Calculated properties

## sapphire (alumina), V_Al–Ca_Al
DFT-HSE06 results
remark: Ca_Al–v_Al(+3) can rearrange into a lower defect; the host may rearrange around Ca_Al–v_Al(+3); Ca_Al–v_Al can rearrange into a lower defect; shallow levels aren't counted
most positive stable net charge: 3 e

## wurtzite AlN in P63mc, B on Al's site next to Be on Al's site
DFT-HSE06 results
remark: the host may rearrange around B_Al–Be_Al(+1); shallow levels aren't counted
most positive stable net charge: 1 e

## molybdenite (molybdenum disulfide) in P6_3/mmc, hexagonal, V_Mo–Ti_Mo
DFT-HSE06 results
remark: shallow levels aren't counted
most positive stable net charge: 0 e

## alpha-quartz SiO2 in P3221, Hf on Si's site next to interstitial F
DFT-HSE06 results
remark: Hf_Si–F_i(+1) can rearrange into a lower defect; Hf_Si–F_i can rearrange into a lower defect; the host may rearrange around Hf_Si–F_i(+1); shallow levels aren't counted
most positive stable net charge: 1 e

## InGaZnO4 (IGZO) in P2/m, monoclinic, H_i–Sn_Ga, an ordered alloy
DFT-HSE06 results
remark: shallow levels aren't counted
most positive stable net charge: 2 e
most negative thermodynamically stable charge state: 0 e

## zircon-type hafnium silicate, F_O–B_Si
DFT-HSE06 results
remark: shallow levels aren't counted
most positive stable net charge: 1 e
most negative thermodynamically stable charge state: -2 e

## 4H-silicon carbide, N_C–N_C
DFT-HSE06 results
remark: shallow levels aren't counted
most positive stable net charge: 2 e
most negative thermodynamically stable charge state: 0 e

## sphalerite zinc telluride, Cl_Te center
DFT-HSE06 results
remark: shallow levels aren't counted
most positive stable net charge: 1 e

## zinc-blende gallium antimonide in F-43m, cubic, Ga_Sb–Be_Ga
DFT-HSE06 results
remark: shallow levels aren't counted
most positive stable net charge: -1 e
most negative thermodynamically stable charge state: -3 e

## zinc-blende gallium arsenide in F-43m, cubic, C_As–As_Ga
DFT-HSE06 results
remark: shallow levels aren't counted
most positive stable net charge: 1 e
most negative thermodynamically stable charge state: -1 e

## wurtzite zinc oxide, Cu_Zn center
DFT-HSE06 results
remark: shallow levels aren't counted
most positive stable net charge: 1 e
most negative thermodynamically stable charge state: 0 e

## cuprite (cuprous oxide), V_Cu center
DFT-HSE06 results
remark: the host may rearrange around v_Cu(0); shallow levels aren't counted
most positive stable net charge: 0 e

## alpha-tin monoxide, Y_Sn–F_O
DFT-HSE06 results
remark: F_O–Y_Sn(+2) has rearranged away from the named sites; shallow levels aren't counted
most positive stable net charge: 2 e

## c-boron nitride, O_N center
DFT-HSE06 results
remark: shallow levels aren't counted
most positive stable net charge: 1 e
most negative thermodynamically stable charge state: -1 e

## CuAu-I ordered InGaAs2 in P-4m2, tetragonal, V_As–Si_In, an ordered alloy
DFT-HSE06 results
remark: shallow levels aren't counted
most positive stable net charge: 2 e

## β-silicon nitride, C_N–B_Si
DFT-HSE06 results
remark: shallow levels aren't counted
most positive stable net charge: 2 e
most negative thermodynamically stable charge state: -2 e

## rock-salt magnesium oxide, Sc_Mg center
DFT-HSE06 results
remark: shallow levels aren't counted
most positive stable net charge: 1 e
most negative thermodynamically stable charge state: 0 e

## m-hafnium oxide, Cu_i–Ca_Hf
DFT-HSE06 results
remark: shallow levels aren't counted
most positive stable net charge: 2 e
most negative thermodynamically stable charge state: -3 e

## diamond (carbon), Sn_C–P_C
DFT-HSE06 results
remark: shallow levels aren't counted
most positive stable net charge: 1 e